MgHfO$_{3}$ (magnesium hafnate) (R$\bar{3}$) (element: O) was studied in harmonic phonons in HSE06 (as a correction to r2SCAN's), where its lowest HSE06 optical phonon frequency at Γ (negative if imaginary) equals 131 cm⁻¹, its highest Γ-point phonon frequency without LO-TO splitting (HSE06) equals 676 cm⁻¹, its HSE06 frequency of the lowest cell-doubling zone-boundary mode (imaginary modes shown as negative) equals 78 cm⁻¹, its HSE06 imaginary soft-mode frequency (most negative value, 0 if none) equals 0 cm⁻¹, its highest HSE06 phonon frequency equals 715 cm⁻¹ and its first moment of the normalized HSE06 phonon DOS equals 364 cm⁻¹.